Computed values

crystal & symmetry & theory & remark & result \\
\hline
HfSiC$_2$ & P6$_3$mc & r2SCAN & - & unit cell volume (8 atoms) 105.3 Å³ \\
V3Zn6Al2Ga & C2/m & PBEsol & - & unit cell volume 324.8 Å³; number of formula units Z 2 \\
MgBe4S2Se3 & Imm2 & PET-MAD-S 1.6 (machine-learned potential) & - & unit cell volume (20 atoms) 351.6 Å³; volume per atom 17.58 Å³ \\
CuSe$_3$S$_6$ & C2 & PBE & - & unit cell volume 1521 Å³; number of atoms in the cell 40 \\
InAlAg$_6$Mg$_8$ & I4/mmm & PET-OMAD-S (machine-learned potential) & - & unit cell volume 589.1 Å³; number of atoms in the cell 32 \\
SrLaCoO4 & Cmcm & PET-OMat-S (machine-learned potential) & - & unit cell volume (Z = 4) 364.1 Å³; volume per atom 13.00 Å³ \\
KCdFBrCl & Cm & PET-MAD-S 1.6 (machine-learned potential) & - & unit cell volume (Z = 8) 1028 Å³ \\
tantalum tungsten molybdenum phosphide (TaWMo2P4) & P3m1, no. 156 & PET-MAD-S 1.6 (machine-learned potential) & doubtful: it relaxed to a cell whose proportions differ from the given one's by over 8% & unit cell volume 136.8 Å³; number of formula units Z 1 \\
TiPtS2Se2 & P2/m & PBE+D3(BJ) & - & unit cell volume (6 atoms) 118.4 Å³ \\
SnZrBa$_2$O$_6$ & P4/mmm & PBEsol & - & unit cell volume 143.3 Å³; number of formula units Z 1 \\
CaLaPdCu & Pm & HSE06 & - & unit cell volume 100.6 Å³; number of formula units Z 1 \\
TaAg3 & Pm-3m & EAM (force field) & - & unit cell volume 68.38 Å³; number of formula units Z 1 \\